Calculated properties

## TaV3Zr4C4N4 (space group P3m1, #156)
PBEsol results
remark: another spin order may be lower
total magnetic moment: 1.22 μB/formula unit

## MnWP2 (space group P6_3/mmc, #194)
MGGAC results
remark: other calculations of this phase find no net moment
total magnetic moment: 2.38 μB per formula unit

## Hf3MoCN3 (space group Pm-3m, #221)
WC results
remark: another spin order may be lower
total magnetic moment: 0.76 μB per formula unit

## Na12Li2Mn2O9 (space group P-3, #147)
PBE+U results
remark: another spin order may be lower
net magnetic moment: 10.0 μB per formula unit